Computed values

r²SCAN run on AlBa2NaO4 (P213) finished: total magnetic moment per formula unit = 0.00 μB
PBE run on GaMgLi (P-62m) finished: total magnetic moment per formula unit = 0.00 μB
r²SCAN run on CoCs4O2F3 (P4/nmm) finished: total magnetic moment per formula unit = 0.00 μB
r²SCAN run on CuYOSe (P4/nmm) finished: total magnetic moment per formula unit = 0.00 μB
PBE run on Al3NiMo12 (Pmmm) finished: total magnetic moment per formula unit = 0.00 μB
vdW-DF run on LaVNiP2 (I-4m2) finished: total magnetic moment per formula unit = 1.76 μB
r²SCAN run on Cs2Sn3S6 (C2/m) finished: total magnetic moment per formula unit = 0.00 μB
PBEsol run on Ru2InYO7 (Imma) (remark: not the ground state) finished: total magnetic moment per formula unit = 2.11 μB
PBEsol run on Ni6Ge2P (P-62m) finished: total magnetic moment per formula unit = 0.00 μB
r²SCAN run on TiP-type HfP (P63/mmc) finished: total magnetic moment per formula unit = 0.00 μB
r²SCAN run on LaCoBN (P4/nmm) finished: total magnetic moment per formula unit = 0.00 μB
r2SCAN+U run on RbYbCoO3 (Cmcm) finished: total magnetic moment per formula unit = 0.00 μB
r²SCAN run on MoPd3 (R-3m) finished: total magnetic moment per formula unit = 0.00 μB
r²SCAN run on AuMgYO3 (P21/c) finished: total magnetic moment per formula unit = 0.00 μB
r²SCAN run on LiScBr2 (P63/mmc) finished: total magnetic moment per formula unit = 0.00 μB
r²SCAN run on HfCa2GeO6 (R3) finished: total magnetic moment per formula unit = 0.00 μB
r²SCAN run on Sc15InHfSi15O56 (C2) finished: total magnetic moment per formula unit = 0.00 μB
HSE06 run on MgLaIO6 (P312) finished: total magnetic moment per formula unit = 0.00 μB
r²SCAN run on double perovskite AlSr2SbO6 finished: total magnetic moment per formula unit = 0.00 μB
r2SCAN+U run on Cu2ZnTeO6 (C2/c) finished: total magnetic moment per formula unit = 0.00 μB
r²SCAN run on LiPd3H4 (I4/mmm) finished: total magnetic moment per formula unit = 0.00 μB
r²SCAN run on Sc2FeSi2 (C2/m) finished: total magnetic moment per formula unit = 0.00 μB
HSE06 run on LiLa2TaO6 (P21/c) finished: total magnetic moment per formula unit = 0.00 μB
PBEsol run on TiTe5 (Cmmm) (remark: another spin order may be lower) finished: total magnetic moment per formula unit = 0.87 μB
r²SCAN run on FeCr2Na3O6 (C2/m) finished: total magnetic moment per formula unit = 0.00 μB
r²SCAN run on Gd16Si8O37 (P1) (remark: the magnetic order is undecided) finished: total magnetic moment per formula unit = 14.00 μB
PBEsol run on IrMnTaTi (F-43m) (remark: doubtful) finished: total magnetic moment per formula unit = 0.00 μB
HSE06 run on Ni2Co3Rh (Pm) (remark: another spin order may be lower) finished: total magnetic moment per formula unit = 8.74 μB
r²SCAN run on Co3Si (Fm-3m) finished: total magnetic moment per formula unit = 4.23 μB
HSE06 run on ZnBaSi (P63/mmc) finished: total magnetic moment per formula unit = 0.00 μB
r2SCAN+rVV10 run on LiCrTe2 (Fd-3m) finished: total magnetic moment per formula unit = 3.0 μB
r²SCAN run on Ti2Si (Pnma) finished: total magnetic moment per formula unit = 0.00 μB